Computed values

| Formula | Symmetry | Case | Method | Remark | Result |
|---|---|---|---|---|---|
| cesium iron bromide (Cs₃FeBr₅) | I4/mcm | - | r2SCAN+U+rVV10 | - | electron density of states mass 8.9 m_e; effective density of conduction states at 300 K 6.7e+20 per cm³; distance to the next conduction band of its spin 0.00 eV; distance to the conduction bottom of the other spin 1.17 eV; hole mass 11 m_e; hole density of states mass 5.3 m_e |
| HoBi₂O₄Cl | P4/mmm | hole-type charge carriers | r2SCAN with spin–orbit coupling | - | highest power factor over relaxation time (with a coefficient of at least 100 microvolt per K, 300 K) 11 ×10¹⁰ W/(m K² s) |
| platinum gallium silicide (Pt₁₂Ga₃Si) | P4/mmm | - | r2SCAN | - | mean interband ε2 from 800 to 2500 nm 22 |
| DyHBr₂ | R3m | - | HSE06 | 4f levels left out | theoretical least direct gap 4.67 eV |
| intermetallic Ce₃Ni₂Sn₇ | Cmmm | - | r2SCAN | - | absorption of a small sphere in water (400 to 700 nm) 14 μm²/μm³; absorption of a small sphere in water (700 to 1350 nm) 4.7 μm²/μm³ |
| aluminum gallium nitride (AlGaN₂) | R3m | - | PBEsol | - | volume 11 Å³ per atom |
| Ti2MoB4C | R-3m | - | r2SCAN | - | density 5.74 g/cm³; energy above competing phases 48 meV/atom; cohesive energy 6.75 eV/atom; states at Fermi level 0.23 per eV per atom |
| ScCuSi | P-62m | electrons | HSE06 with spin–orbit coupling | - | Seebeck coefficient at 300 K (doping 1e+18 per cm³) -9 μV/K; Seebeck coefficient at 300 K (doping 1e+19 per cm³) -9 μV/K; Seebeck coefficient at 300 K (doping 1e+20 per cm³) -9 μV/K; Seebeck coefficient at 300 K (doping 1e+21 per cm³) -6 μV/K |
| VRu5 | Cmmm | - | PBEsol+DMFT | - | largest lasting moment of a d shell in the paramagnet 0.180 μB; largest instantaneous moment of a d shell 1.831 μB; mass enhancement of the quasiparticles 1.224 |
| CaZnOS | P6₃mc | - | r2SCAN | - | shear modulus 38 GPa; Young's modulus 98 GPa |
| cesium niobium bromide (Cs₂NbBr₆) | Fm-3m | - | r2SCAN+rVV10 | - | other spins edge below the valence band top 1.68 eV; other spins edge above the conduction band bottom 0.47 eV |
| intermetallic CoV | P4/mmm | - | PBEsol | - | volume 11 Å³ per atom |
| DyPoBr | Pmmn | - | r2SCAN+rVV10 shifted to the HSE06 gap | 4f levels left out | theoretical onset above band gap 1.01 eV; onset of direct absorption at 10 per μm 2.63 eV; direct absorption at 589 nm 0.046 per μm; efficiency of an ideal solar cell 0.5 μm thick by direct absorption 7.8 % |
| CsMnI₂Cl | P4/mmm | - | r2SCAN+U+rVV10 | - | field gradient Vzz (Cs) -0.27 ×10²¹ V/m²; field gradient's asymmetry (Cs) 0.00; quadrupole coupling size (Cs) 0.022 MHz; highest NQR line (Cs) 0.005 MHz; field gradient Vzz (Mn) -2.91 ×10²¹ V/m²; field gradient's asymmetry (Mn) 0.00 |
| K₂GeOS₂ | C2/m | - | r2SCAN+rVV10 | - | energy above hull 18 meV/atom; cohesive energy 3.90 eV/atom; density 2.58 g/cm³ |
| zirconium titanium oxide (Zr₅Ti₇O₂₄) | Pc | native Zr interstitial (Zrᵢ) | r2SCAN with HSE06 band edges | further charges may be stable | unpaired electrons (charge +4) 0.00; unpaired electrons (charge +3) 1; unpaired electrons (charge +2) 0.00 |